DFT results

Crystal & Space group & Case & Theory & Remark & Result \\
\hline
Hf2N2Se & P63/mmc & electrons & r²SCAN + spin-orbit coupling & The undoped crystal's own electrons and holes change the coefficient by 10 μV/K or more up to 10¹⁸ per cm³ at 900 K, and the second set's often at heavier doping and lower temperature too. Those values hang on the gap, and on giving electrons and holes the same relaxation time. r2SCAN usually makes a gap too narrow & S (300 K, doping 1e+18 cm⁻³) -455 uV/K; S (300 K, doping 1e+19 cm⁻³) -261 uV/K; S (300 K, doping 1e+20 cm⁻³) -98 uV/K; S (300 K, doping 1e+21 cm⁻³) -24 uV/K \\
CuPt-ordered In0.5Ga0.5P & - & hole transport & HSE06 + spin-orbit coupling & - & S (300 K, doping 1e+18 cm⁻³) 452 uV/K; S (300 K, doping 1e+19 cm⁻³) 268 uV/K; S (300 K, doping 1e+20 cm⁻³) 122 uV/K; S (300 K, doping 1e+21 cm⁻³) 43 uV/K \\
LaGaOSe2 & Pca21, #29 & hole transport & r²SCAN + spin-orbit coupling & - & S (300 K, doping 1e+18 cm⁻³) 438 uV/K; S (300 K, doping 1e+19 cm⁻³) 247 uV/K; S (300 K, doping 1e+20 cm⁻³) 99 uV/K; S (300 K, doping 1e+21 cm⁻³) 46 uV/K \\
Sc(IO3)3 & R-3, #148 & hole transport & r²SCAN + spin-orbit coupling & The holes are so heavy that they may hop rather than move in bands, which the calculation assumes & S (300 K, doping 1e+18 cm⁻³) 762 uV/K; S (300 K, doping 1e+19 cm⁻³) 564 uV/K; S (300 K, doping 1e+20 cm⁻³) 366 uV/K; S (300 K, doping 1e+21 cm⁻³) 172 uV/K \\
RbOH & Cmc21, #36 & hole transport & HSE06 + spin-orbit coupling & - & S (300 K, doping 1e+18 cm⁻³) 669 uV/K; S (300 K, doping 1e+19 cm⁻³) 470 uV/K; S (300 K, doping 1e+20 cm⁻³) 273 uV/K; S (300 K, doping 1e+21 cm⁻³) 95 uV/K \\
LaIrO3 & Pnma, #62 & hole transport & HSE06 + spin-orbit coupling & - & S (300 K, doping 1e+18 cm⁻³) 595 uV/K; S (300 K, doping 1e+19 cm⁻³) 398 uV/K; S (300 K, doping 1e+20 cm⁻³) 209 uV/K; S (300 K, doping 1e+21 cm⁻³) 73 uV/K \\
Cu2WO4 & P-1, #2 & hole transport & HSE06 + spin-orbit coupling & The holes are so heavy that they may hop rather than move in bands, which the calculation assumes & S (300 K, doping 1e+18 cm⁻³) 729 uV/K; S (300 K, doping 1e+19 cm⁻³) 531 uV/K; S (300 K, doping 1e+20 cm⁻³) 332 uV/K; S (300 K, doping 1e+21 cm⁻³) 130 uV/K \\
Li4NCl & R-3m, #166 & hole transport & r²SCAN + spin-orbit coupling & - & S (300 K, doping 1e+18 cm⁻³) 664 uV/K; S (300 K, doping 1e+19 cm⁻³) 466 uV/K; S (300 K, doping 1e+20 cm⁻³) 269 uV/K; S (300 K, doping 1e+21 cm⁻³) 83 uV/K \\
Li3AuO3 & P42/mnm, #136 & electrons in the conduction band & HSE06 + spin-orbit coupling & - & S (300 K, doping 1e+18 cm⁻³) -625 uV/K; S (300 K, doping 1e+19 cm⁻³) -428 uV/K; S (300 K, doping 1e+20 cm⁻³) -236 uV/K; S (300 K, doping 1e+21 cm⁻³) -86 uV/K \\
Li2UO4 & Pnma, #62 & electrons in the conduction band & r²SCAN + spin-orbit coupling & The undoped crystal's own electrons and holes change the coefficient by 10 μV/K or more up to 10¹⁸ per cm³ at 900 K, and the second set's often at heavier doping and lower temperature too. Those values hang on the gap, and on giving electrons and holes the same relaxation time. r2SCAN usually makes a gap too narrow; The electrons are so heavy that they may hop rather than move in bands, which the calculation assumes & S (300 K, doping 1e+18 cm⁻³) -824 uV/K; S (300 K, doping 1e+19 cm⁻³) -626 uV/K; S (300 K, doping 1e+20 cm⁻³) -427 uV/K; S (300 K, doping 1e+21 cm⁻³) -226 uV/K \\
Ga2GeSe & I-42d, #122 & electrons in the conduction band & r²SCAN + spin-orbit coupling & - & S (300 K, doping 1e+18 cm⁻³) -143 uV/K; S (300 K, doping 1e+19 cm⁻³) -44 uV/K; S (300 K, doping 1e+20 cm⁻³) -73 uV/K \\
ZnInAlTeSe3 & P1, #1 & hole transport & HSE06 + spin-orbit coupling & - & S (300 K, doping 1e+18 cm⁻³) 438 uV/K; S (300 K, doping 1e+19 cm⁻³) 249 uV/K; S (300 K, doping 1e+20 cm⁻³) 111 uV/K; S (300 K, doping 1e+21 cm⁻³) 52 uV/K \\